First-principles data

Calculations on Hf2STe3 [C2/m] (+3% biaxial strain in the (100) plane) with rev-vdW-DF2 yield a computed bandgap energy of 0.0 eV.